B2 RuZr was studied in B3LYP, where its total magnetic moment equals 0.00 μB per formula unit. Au$_{2}$TeSe$_{2}$ (C2/m) was studied in r2SCAN+rVV10, where its total spin moment equals 0.00 μB/formula unit. Within r²SCAN, In$_{4}$YN$_{5}$ (Pnma) is found to have a total spin moment of 0.00 μB per formula unit. Within DFT-LDA, trigonal Ti2CrSiC4 (No. 156) (remark: another spin order may be lower) is found to have a magnetic moment per formula unit of 1.89 μB.